1. SrGaAlS4 (space group P4/nbm): r²SCAN root-mean-square displacement of sulfur along the c axis at 298 K 0.092 angstrom, rms displacement of S perpendicular to c at 298 K 0.106 angstrom